First-principles data

AuCuIn2Sb4 in P3m1
functional: r²SCAN
unit-cell volume: 202.1 Å³
number of formula units Z: 1
volume per atom: 25.26 Å³

Sn2Ge3C in Cm
functional: GGA-PBEsol
volume of the unit cell (Z = 2): 262.8 Å³
volume per atom: 21.90 Å³

Ag2 Mg1 Si1 Te4 in I-42m, #121
functional: r²SCAN
cell volume V (Z = 2): 500.1 Å³

MgCN2 (magnesium cyanamide) in I-42d, #122
functional: GGA-PBEsol
volume of the unit cell: 442.2 Å³
number of atoms in the cell: 32

Ge4 Si3 Sn5 in P3m1, #156
functional: r²SCAN+SOC
cell volume V: 323.0 Å³
number of atoms in the cell: 12

Hg1 Ni1 in Pm-3m, #221
functional: r²SCAN+rVV10
volume of the conventional unit cell (Z = 1): 29.61 Å³
volume per atom: 14.80 Å³

Na1 P1 Zn1 in P-6m2, #187
functional: PET-OMAD-S (machine-learned potential)
cell volume V: 60.88 Å³
number of atoms in the cell: 3

PdFe in R-3m
functional: EAM (force field)
remark: not the ground state
cell volume (hexagonal axes, 12 atoms): 161.0 Å³